Simulation summary

[r2SCAN with spin–orbit coupling] Ta4FeGe [P4/mcc, #124]: magneto-crystalline anisotropy energy E_MCA = -1.8 meV per magnetic atom